Q: What does r2SCAN+rVV10 give for orthorhombic AuPtMgLiSb₂ (space group #25)?
A: The volume of the unit cell is 124.4 Å³ and the number of atoms in the cell is 6.